formula  space group  method  remark  result
tetragonal CrAg₆SiO₈  I4₁/amd  HSE06 + spin-orbit coupling  -  intrinsic conductivity per unit relaxation time (σ/τ) at T = 600 K 0.0059 ×10¹⁸ per Ω m s; intrinsic conductivity per unit relaxation time (σ/τ) at T = 900 K 0.094 ×10¹⁸ per Ω m s
parkerite-type Bi₂Rh₃S₂  -  r²SCAN + spin-orbit coupling  The undoped crystal's own electrons and holes change the coefficient by 10 μV/K or more up to 10²¹ per cm³ at 300 K, up to 10²¹ at 600 K and up to 10²¹ at 900 K, and the second set's often at heavier doping and lower temperature too. Those values, of which some even have their sign reversed, hang on the overlap, and on giving electrons and holes the same relaxation time. r2SCAN can close a real gap  intrinsic conductivity per unit relaxation time (σ/τ) at room temperature 82 ×10¹⁸ per Ω m s; intrinsic conductivity per unit relaxation time (σ/τ) at T = 600 K 81 ×10¹⁸ per Ω m s; intrinsic conductivity per unit relaxation time (σ/τ) at T = 900 K 79 ×10¹⁸ per Ω m s
RbInTe2  I4/mcm  r²SCAN + spin-orbit coupling  -  intrinsic conductivity per unit relaxation time (σ/τ) at T = 600 K 3e-05 ×10¹⁸ per Ω m s; intrinsic conductivity per unit relaxation time (σ/τ) at T = 900 K 0.0032 ×10¹⁸ per Ω m s
orthorhombic ZrAlCuS₄  Imma  r²SCAN + spin-orbit coupling  The undoped crystal's own electrons and holes change the coefficient by 10 μV/K or more up to 10¹⁸ per cm³ at 300 K, up to 10¹⁹ at 600 K and up to 10²⁰ at 900 K, and the second set's often at heavier doping and lower temperature too. Those values, of which some even have their sign reversed, hang on the gap, and on giving electrons and holes the same relaxation time. r2SCAN usually makes a gap too narrow. HSE06 gives these bands a gap of 0.86 eV  σa/τ (undoped, 300 K) 0.043 ×10¹⁸ per Ω m s; σa/τ (undoped, 600 K) 0.95 ×10¹⁸ per Ω m s; σa/τ (undoped, 900 K) 3.2 ×10¹⁸ per Ω m s; ratio of b-axis electrical conductivity to relaxation time at room temperature without doping 0.016 ×10¹⁸ per Ω m s; ratio of b-axis electrical conductivity to relaxation time at 600 K without doping 0.39 ×10¹⁸ per Ω m s; ratio of b-axis electrical conductivity to relaxation time at 900 K without doping 1.6 ×10¹⁸ per Ω m s